Computed values

Q: What does DFT (r2SCAN) give for Ca$_4$AuHgCd$_2$ (P4/mmm)?
A: The net magnetic moment is 0.00 μB/formula unit.

Q: What does r2SCAN+rVV10 give for TaV$_4$H$_4$ (I4/m)?
A: The net magnetic moment is 0.00 μB/formula unit.

Task: estimate the DFT (r2SCAN) result for ScAl (Cmcm) (remark: the magnetic order is undecided).
Answer: net magnetic moment 0.43 μB/formula unit

Q: What does DFT (PBEsol) give for MnAs (Pnma)?
A: The net magnetic moment is 1.59 μB/formula unit.

Q: What does r2SCAN+rVV10 give for C$_{18}$H$_{32}$CuN$_2$O$_{16}$ (P$\bar{1}$)?
A: The net magnetic moment is 1.00 μB/formula unit.

Q: What does DFT (r2SCAN) give for Cd$_3$Ga$_2$As$_2$Se$_2$S (Cm)?
A: The net magnetic moment is 0.00 μB/formula unit.

Q: What does DFT (r2SCAN) give for NbFeCo$_2$ (Fm$\bar{3}$m)?
A: The net magnetic moment is 6.45 μB/formula unit.

Q: What does DFT (r2SCAN) give for CeHf7O16 (P-1)?
A: The net magnetic moment is 0.00 μB/formula unit.